Computed values

According to SevenNet-l3i5 (machine-learned potential), tetragonal MnLiPO4 (space group P-42_1m, tetragonal) (remark: not the ground state) has a unit cell volume of 186.7 Å³ and a number of formula units Z of 2. At the PET-OMat-S (machine-learned potential) level, tetragonal Nb3Hf3CN5 (space group P4mm, tetragonal) shows a unit cell volume (Z = 1) of 138.1 Å³. At the HSE06 level, rhombohedral BiSc2S (space group R-3m, rhombohedral) shows a unit cell volume (hexagonal axes, 12 atoms) of 260.6 Å³. According to Tersoff (force field), GeSi5 (space group P2/c) has a unit cell volume of 245.2 Å³ and a number of atoms in the cell of 12. According to optB86b-vdW, LaBi2Te4I (space group P3m1) has a unit cell volume (Z = 1) of 302.9 Å³. According to r²SCAN+rVV10, orthorhombic CdHgTeSe (space group I2_12_12_1, orthorhombic) has a unit cell volume of 505.3 Å³, a number of formula units Z of 4 and a volume per atom of 31.58 Å³. At the PET-OMat-S (machine-learned potential) level, CrCdO6I (space group P-31m) shows a unit cell volume (18 atoms) of 237.5 Å³ and a volume per atom of 13.20 Å³. At the PET-OMat-S (machine-learned potential) level, rhombohedral V2Ti2C3 (space group R3m, rhombohedral) shows a unit cell volume (hexagonal axes) of 224.3 Å³ and a number of formula units Z of 3.